Simulation summary

La2GaN3 (C2/c), copper incorporated on the lanthanum sublattice by the study of a defect (r²SCAN, against HSE06's band edges) -> E_form (mid-gap Fermi level, growth conditions favoring the defect) 3.27 eV
Cu2GeTeS2 (Imm2), nickel incorporated on the copper sublattice by the study of a defect (r²SCAN, against HSE06's band edges) -> E_form (mid-gap Fermi level, growth conditions favoring the defect) 0.65 eV
Zn5In4Ga4S17 (I-4), Sb on S's site by the study of a defect (r²SCAN+rVV10, against HSE06's band edges) -> E_form (mid-gap Fermi level, growth conditions favoring the defect) 1.54 eV
AgIn3Sb2Te2 (P-4m2), interstitial nickel by the study of a defect (r²SCAN+rVV10, against HSE06's band edges) -> E_form (mid-gap Fermi level, growth conditions favoring the defect) 1.81 eV, interstitial E_f at EF = Eg/2 (elemental chemical potential) 1.19 eV
Ag3InGa2Se6 (I-4), Cr on Ag's site by the study of a defect (r²SCAN+rVV10, against HSE06's band edges) -> E_form (mid-gap Fermi level, growth conditions favoring the defect) 1.02 eV
scheelite-type yttrium vanadate, cobalt incorporated on the vanadium sublattice by the study of a defect (r²SCAN, against HSE06's band edges) -> E_form (mid-gap Fermi level, growth conditions favoring the defect) 1.54 eV
tantalum oxide tribromide (TaOBr3) (P42/mnm), nitrogen incorporated on the oxygen sublattice by the study of a defect (r²SCAN+rVV10, against HSE06's band edges) -> E_form (mid-gap Fermi level, growth conditions favoring the defect) 2.17 eV
monoclinic copper germanium sulphide (Cc), interstitial magnesium by the study of a defect (r²SCAN, against HSE06's band edges) -> E_form (mid-gap Fermi level, growth conditions favoring the defect) 2.84 eV, interstitial E_f at EF = Eg/2 (elemental chemical potential) -0.05 eV